DFT results

When MgBa3Ge2O8 (P-3m1, no. 164) is calculated with r²SCAN, the ΔE_hull is 8 meV atom⁻¹, the cohesive energy is 5.41 eV/atom and the volumetric mass density is 5.61 g/cm3.
We ran r²SCAN on Li4O3H3Cl (P2_1/m, no. 11) and found that its ΔE_hull is 0.0 meV atom⁻¹, its cohesive energy is 3.83 eV/atom and its volumetric mass density is 1.57 g/cm3.
When GaFe2Li3O6 (P-3m1, no. 164) is calculated with r2SCAN+U, the ΔE_hull is 32 meV atom⁻¹ and the volumetric mass density is 4.57 g/cm3.
When ZrSrSi2O7 (P2_1/c, no. 14) is calculated with r²SCAN, the ΔE_hull is 9 meV atom⁻¹, the cohesive energy is 6.68 eV/atom and the volumetric mass density is 3.91 g/cm3.
When ReAgF6 (R-3, no. 148) is calculated with r²SCAN, the ΔE_hull is 0.0 meV atom⁻¹, the cohesive energy is 4.05 eV/atom, the volumetric mass density is 5.49 g/cm3 and the heat of formation with spin-orbit effects included is -2.082 eV/atom.
When Cs2CoO3 (Cmce) is calculated with r2SCAN+U, the ΔE_hull is 0.0 meV atom⁻¹ and the volumetric mass density is 4.76 g/cm3.
When PtGdSb (F-43m, no. 216) is calculated with r²SCAN, the ΔE_hull is 0.0 meV atom⁻¹, the cohesive energy is 5.38 eV/atom, the volumetric mass density is 10.81 g/cm3 and the heat of formation with spin-orbit effects included is -1.282 eV/atom.
When MgV2O10P2 (P2_1/c, no. 14) is calculated with r2SCAN+U, the ΔE_hull is 0.0 meV atom⁻¹ and the volumetric mass density is 3.39 g/cm3.